Simulation summary

DFT-r2SCAN run on RhY₂La in Pnma finished: conventional cell volume (16 atoms) = 460.8 Å³, volume per atom = 28.80 Å³
DFT-PBE run on Y₂Si₃P₄O₃ in P4̄2₁m finished: unit cell volume = 442.6 Å³, number of formula units Z = 2
DFT-PBEsol run on VTiC in I4₁md finished: unit cell volume = 280.3 Å³, number of formula units Z = 8, volume per atom = 11.68 Å³
DFT-PBEsol run on AlPt₂CaGe in P4/nmm finished: cell volume (Z = 2) = 182.0 Å³
r2SCAN+U run on V₂GaO₄ in Cm finished: cell volume V (Z = 8) = 587.4 Å³, volume per atom = 10.49 Å³
PET-MAD-S 1.6 (machine-learned potential) run on AlInPSb in Pmm2 finished: volume of the conventional unit cell (4 atoms) = 108.9 Å³
SevenNet-0+D3(BJ) (machine-learned potential) run on ε-GaTe in P-6m2 finished: volume of the unit cell = 240.0 Å³, number of atoms in the cell = 8
PET-OMAD-S+D3(BJ) (machine-learned potential) run on strontium orthogermanate in Fddd finished: unit cell volume (Z = 8) = 865.9 Å³
DFT-r2SCAN run on CoFe₇ in C2/m finished: unit cell volume = 185.6 Å³, number of formula units Z = 2
DFT-r2SCAN run on D019 AlZr₃ finished: unit cell volume = 168.7 Å³, number of formula units Z = 2, volume per atom = 21.09 Å³
DFT-PBEsol run on Be₂GeSiAs₄ in I4̄ finished: cell volume = 308.7 Å³, number of formula units Z = 2, volume per atom = 19.29 Å³
DFT-HSE06 run on ZnAg₂MgCa in F222 finished: conventional cell volume (20 atoms) = 445.7 Å³
DFT (LDA) run on cubic potassium manganese trifluoride finished: volume of the unit cell (Z = 1) = 67.80 Å³
DFT-r2SCAN run on CdPuF6 in Fm-3m finished: unit cell volume = 664.6 Å³, number of atoms in the cell = 32
r2SCAN+D4 run on orthorhombic silicon phosphide in Cmc2₁ finished: cell volume V = 997.0 Å³, number of formula units Z = 24
r2SCAN+rVV10 run on BaAs₂ in Pc finished: volume of the unit cell (18 atoms) = 529.7 Å³